Calculated properties

* MgSnSiO5 (C2/c): r²SCAN E(VB) − E(VB−1) 0.23 eV
* C14H24F4N4Ti (P-1, triclinic): r2SCAN+rVV10 E(VB) − E(VB−1) 0.15 eV
* Rb2ThI2Cl4 (I4/mmm): r2SCAN+rVV10 E(VB) − E(VB−1) 0.00 eV
* NbLuN2 (P63/mmc, hexagonal): r²SCAN E(VB) − E(VB−1) 0.48 eV
* Li3Nd2B3O9 (P21/c, monoclinic): r²SCAN E(VB) − E(VB−1) 0.00 eV
* lithium zinc vanadate (Imma, orthorhombic): r²SCAN E(VB) − E(VB−1) 0.09 eV
* neodymium oxytungstate (P212121, orthorhombic): r²SCAN E(VB) − E(VB−1) 0.00 eV
* half-Heusler BiNiDy: r²SCAN E(VB) − E(VB−1) 0.00 eV
* Pt3TaMg2Sb3 (Cc, monoclinic): r²SCAN E(VB) − E(VB−1) 0.10 eV